{"formula": "Sr2YbH2Cl2F2", "sg": "Cmce", "xc": "r2SCAN", "net moment [μB/formula unit]": 0.00}
{"formula": "B2O4Zn", "sg": "Ibam, No. 72", "xc": "r2SCAN+rVV10", "net moment [μB/formula unit]": 0.00}
{"formula": "CNTaTi", "sg": "R-3m, No. 166", "xc": "r2SCAN", "net moment [μB/formula unit]": 0.00}
{"formula": "iron gallium boride (Fe2GaB2)", "sg": "Pmmn, No. 59", "xc": "r2SCAN", "net moment [μB/formula unit]": 3.47}
{"formula": "Rb2TlLuF6", "sg": "P-1", "xc": "HSE06", "net moment [μB/formula unit]": 0.00}
{"formula": "Br2CaO2Pb2", "sg": "Pnma, No. 62", "xc": "optB86b-vdW", "net moment [μB/formula unit]": 0.00}
{"formula": "lead palladium protactinium selenide (PbPdPaSe3)", "sg": "P2_1/m, No. 11", "xc": "r2SCAN+rVV10", "net moment [μB/formula unit]": 0.00}
{"formula": "titanium vanadium oxide (TiVO4)", "sg": "I-4m2, No. 119", "xc": "LDA", "net moment [μB/formula unit]": 0.83}
{"formula": "calcium cobalt copper germanide (Ca2CoCu3Ge4)", "sg": "P-4m2, No. 115", "xc": "r2SCAN", "net moment [μB/formula unit]": 0.00}
{"formula": "magnesium zirconium niobium oxide (MgZrNb2O8)", "sg": "P2, No. 3", "xc": "r2SCAN", "net moment [μB/formula unit]": 0.00}
{"formula": "CsCdP", "sg": "P213", "xc": "r2SCAN+rVV10", "net moment [μB/formula unit]": 0.00}
{"formula": "barium beryllium plutonium oxide (Ba2Be2PuO6)", "sg": "R-3m, No. 166", "xc": "r2SCAN", "net moment [μB/formula unit]": 4.00}
{"formula": "PdZr2Te4", "sg": "C2/m", "xc": "r2SCAN", "net moment [μB/formula unit]": 0.00}
{"formula": "As2K4O7", "sg": "C2/m, No. 12", "xc": "PBE", "net moment [μB/formula unit]": 0.00}
{"formula": "As2Mn4Te", "sg": "R-3m, No. 166", "xc": "HSE06", "net moment [μB/formula unit]": 0.00}
{"formula": "BaGeLa2Se2", "sg": "P-3m1, No. 164", "xc": "HSE06", "net moment [μB/formula unit]": 0.00}
{"formula": "titanium niobium sulfide (TiNb2S6)", "sg": "P6_3/mcm, No. 193", "xc": "vdW-DF3-opt2", "net moment [μB/formula unit]": 0.00}
{"formula": "zirconium platinum germanide (ZrPtGe)", "sg": "F-43m, No. 216", "xc": "r2SCAN", "net moment [μB/formula unit]": 0.00}
{"formula": "potassium manganese uranium selenide (K3MnU2Se6)", "sg": "C2/m, No. 12", "xc": "r2SCAN+rVV10", "net moment [μB/formula unit]": 0.00}
{"formula": "hexagonal FeGe", "xc": "r2SCAN", "remark": "the magnetic order is undecided", "net moment [μB/formula unit]": 0.00}
{"formula": "barium tin oxide (BaSn2O5)", "sg": "Immm, No. 71", "xc": "r2SCAN", "net moment [μB/formula unit]": 0.00}
{"formula": "sodium yttrium cadmium oxide (NaYCdO3)", "sg": "C2/m, No. 12", "xc": "r2SCAN+rVV10", "net moment [μB/formula unit]": 0.00}
{"formula": "NaSr2UF8", "sg": "I4/mmm", "xc": "r2SCAN+U", "net moment [μB/formula unit]": 3.0}
{"formula": "CuLi2O4P", "sg": "Cmcm, No. 63", "xc": "HSE06", "net moment [μB/formula unit]": 0.00}